Within LDA, Pb4SSeTe2 (C2) is found to have a cell volume V (32 atoms) of 933.5 Å³ and a volume per atom of 29.17 Å³.

Within PET-MAD-S 1.6 (machine-learned potential), AlGa3P4 (#215) is found to have a cell volume V of 162.5 Å³ and a number of formula units Z of 1.

Pd3Se2 (#63) was studied in r²SCAN, where its cell volume V (20 atoms) equals 344.7 Å³ and its volume per atom equals 17.23 Å³.

Within r²SCAN, Al3AsSb2 (#44) is found to have a cell volume V (Z = 2) of 326.0 Å³.

Within PET-OMat-S (machine-learned potential), boron antimonide (BSb) (#216) is found to have a cell volume V (8 atoms) of 146.7 Å³ and a volume per atom of 18.34 Å³.

SrAg6Ge2 (#123) was studied in r²SCAN, where its cell volume V equals 177.7 Å³ and its number of atoms in the cell equals 9.

Fe5Co4Ge (#166) was studied in r²SCAN, where its cell volume V (hexagonal axes, 30 atoms) equals 343.5 Å³.

Within r²SCAN, Ba2HfZrO6 (#123) is found to have a cell volume V of 147.2 Å³ and a number of formula units Z of 1.